V2Fe3Rh3 [Pmmm]; r2SCAN; mass density: 9.16 g/cc
Bi12RuO20 [#197]; r2SCAN; mass density: 9.08 g/cc; signed distance to the hull of all other phases (positive above): 41 meV per atom; cohesive energy: 3.98 eV atom⁻¹
NiRhCo8 [#83]; r2SCAN; mass density: 9.401 g/cc; average nearest-neighbour interatomic distance: 2.467 Å; a-axis length: 5.620 Å; cell parameter along the c axis: 3.540 Å; Rh–neighbour distance averaged over the 12 closest atoms: 2.546 Å; Ni–neighbour distance averaged over the 12 closest atoms: 2.482 Å
stannite-type Cu2HgSnTe4; r2SCAN; mass density: 6.57 g/cc; cohesive energy: 2.76 eV atom⁻¹; electronic density of states at the Fermi level N(EF): 0.03 per eV per atom; vs measured: density 6.76 g/cm³ (stannite, 300 K, X-ray)